DFT results

Calculations on SnMnO₄ (P2₁/c) with hybrid DFT (HSE06) yield a calculated band gap of 2.51 eV.
With DFT (r2SCAN), we obtain for Mg8Ag2Sn (Imm2) an Ag 4d electron count per atom (filled states) of 9.9, a barycentre of the filled part of the Ag 4d band referenced to the Fermi energy of -5.48 eV, a Sn 5s electron count per atom (filled states) of 1.8, a barycentre of the filled part of the Sn 5s band referenced to the Fermi energy of -7.86 eV, a Sn 5p electron count per atom (filled states) of 4.4 and a barycentre of the filled part of the Sn 5p band referenced to the Fermi energy of -2.93 eV.